First-principles data

crystal & space group & method & current weighted mean free path at 300 K [nm] & size of the currents spin polarisation [%] \\
\hline
MnCuSb & F-43m & GGA-PBEsol & 7.7 & 0.0 \\